{"formula": "Ti4PtAg", "sg": "Cmmm", "xc": "HSE06", "remark": "doubtful: it relaxed to a cell whose proportions differ from the given one's by over 8%", "conventional cell volume [Å³]": 196.8, "number of atoms in the cell": 12}
{"formula": "stannite Cu2MgSnSe4", "xc": "r2SCAN", "volume of the unit cell (16 atoms) [Å³]": 384.2}
{"formula": "Cs2MgCl4", "sg": "I4/mmm, #139", "xc": "LDA", "cell volume V [Å³]": 400.7, "number of atoms in the cell": 14}
{"formula": "Gd2MnFeC4", "sg": "Pmm2, #25", "xc": "r2SCAN", "unit cell volume (Z = 1) [Å³]": 102.5}
{"formula": "Dy2Ni2PbSb", "sg": "P-4m2, #115", "xc": "r2SCAN", "volume of the conventional unit cell [Å³]": 129.9, "number of formula units Z": 1}
{"formula": "cubic Laves phase LuFe2", "xc": "PBEsol", "conventional cell volume (24 atoms) [Å³]": 343.7}
{"formula": "LaRuC2", "sg": "Amm2, #38", "xc": "PBEsol", "volume of the conventional unit cell (8 atoms) [Å³]": 118.4}
{"formula": "LaCoO3", "sg": "Pnma, #62", "xc": "r2SCAN", "volume of the conventional unit cell [Å³]": 220.6, "number of formula units Z": 4}
{"formula": "Al4PAs3", "sg": "Amm2, #38", "xc": "PBEsol", "unit cell volume [Å³]": 355.5, "number of formula units Z": 2}
{"formula": "Au3InGa2C3", "sg": "P-62m", "xc": "PET-MAD-S 1.6 (machine-learned potential)", "conventional cell volume (Z = 1) [Å³]": 144.5}
{"formula": "MoVS4", "sg": "Pmma, #51", "xc": "PBE+D3(BJ)", "unit-cell volume [Å³]": 201.1, "number of formula units Z": 2, "volume per atom [Å³]": 16.76}
{"formula": "rock-salt CrN", "sg": "Fm-3m, #225", "xc": "MACE-MPA-0 (machine-learned potential)", "remark": "not the ground state", "volume of the conventional unit cell [Å³]": 69.22, "number of atoms in the cell": 8}